DFT results

C₁₄H₁₂Br₄ [P1̄] was studied in rVV10, where its cell volume equals 362.7 Å³ and its number of formula units Z equals 1.
TaSi₅C₆ [Pm] was studied in PBE, where its unit-cell volume equals 133.9 Å³, its number of atoms in the cell equals 12 and its volume per atom equals 11.16 Å³.
Within r2SCAN, Cr₃NiGe₄ [R3] is found to have a unit cell volume (hexagonal axes, 24 atoms) of 334.8 Å³ and a volume per atom of 13.95 Å³.
Within HSE06, Mg₆Se₅S [C2/m] is found to have a unit cell volume of 477.8 Å³ and a number of formula units Z of 2.